{"compound": "HoSc(BO3)2", "space_group": "R-3", "method": "a search for surface states (r2SCAN)", "remark": "may differ on a face or cut of like energy; 4f levels left out", "surface band gap (semilocal DFT) [eV]": 4.61}
{"compound": "Sr2CaWO6", "space_group": "Pmmn", "method": "a search for surface states (r2SCAN)", "remark": "the crystal distorts in a learned potential", "surface band gap (semilocal DFT) [eV]": 2.65}